Computed values

Formula  Symmetry  Functional  Result
Gd2Ru2Al  Cmce  r2SCAN  conventional cell volume 407.0 Å³; number of formula units Z 4
BaLaCuS3  Pnma  r2SCAN  conventional cell volume 570.5 Å³; number of formula units Z 4; volume per atom 23.77 Å³
calcium metagermanate  I4/mcm  HSE06  conventional cell volume 206.8 Å³; number of formula units Z 4
AgCu  R-3m  EAM (force field)  conventional cell volume (hexagonal axes) 89.65 Å³; number of atoms in the cell 6
RhRu6Pt  P-6m2  r2SCAN  conventional cell volume (8 atoms) 109.7 Å³; volume per atom 13.72 Å³
K2GeO2  P212121  r2SCAN+rVV10  conventional cell volume 378.0 Å³; number of formula units Z 4
Ti3Sn  Pm-3m  BEEF-vdW  conventional cell volume 72.32 Å³; number of formula units Z 1
La4Ni13Br  R-3m  r2SCAN  conventional cell volume (hexagonal axes, Z = 3) 955.3 Å³; volume per atom 17.69 Å³
LiIn  R-3m  r2SCAN  conventional cell volume (hexagonal axes) 127.7 Å³; number of atoms in the cell 6
RhCo7  P-6m2  r2SCAN  conventional cell volume (8 atoms) 89.34 Å³
Cs3Bi3SnS8  R-3m  r2SCAN+rVV10  conventional cell volume (hexagonal axes) 1399 Å³; number of formula units Z 3; volume per atom 31.08 Å³
HfSiC2  P63mc  r2SCAN  conventional cell volume 104.9 Å³; number of formula units Z 2
MnZn2Ga2P4  P2221  r2SCAN+rVV10  conventional cell volume 1344 Å³; number of atoms in the cell 72; volume per atom 18.67 Å³
BeTaTe  Cmcm  r2SCAN  conventional cell volume (12 atoms) 233.2 Å³; volume per atom 19.43 Å³
KHg2(SO3)Cl3  Cmc21  HSE06+D3  conventional cell volume 857.2 Å³; number of atoms in the cell 40; volume per atom 21.43 Å³
Li2ZnSiSe4  I-4  HSE06  conventional cell volume (Z = 2) 365.4 Å³
TaW2Mo3  I4/mmm  HSE06  conventional cell volume 381.1 Å³; number of atoms in the cell 24
palladium  Im-3m  PET-OMat-S (machine-learned potential)  conventional cell volume 30.79 Å³; number of atoms in the cell 2; volume per atom 15.40 Å³
PdCu4Mg3Zn  Fmm2  PBEsol  conventional cell volume 508.2 Å³; number of atoms in the cell 36; volume per atom 14.12 Å³
LaScPt2Ga2  P-3m1  SCAN+rVV10  conventional cell volume 116.4 Å³; number of atoms in the cell 6
Fe5CoPdPt3  Pmm2  EAM (force field)  conventional cell volume (Z = 1) 125.6 Å³
antifluorite potassium hexachloroplatinate(IV)  Fm-3m  PET-OMat-S (machine-learned potential)  conventional cell volume (36 atoms) 1003 Å³
In8Ge6BPO28  Cm  r2SCAN  conventional cell volume 1095 Å³; number of atoms in the cell 88
potassium metasilicate  Cmcm  PBEsol  conventional cell volume 335.9 Å³; number of formula units Z 4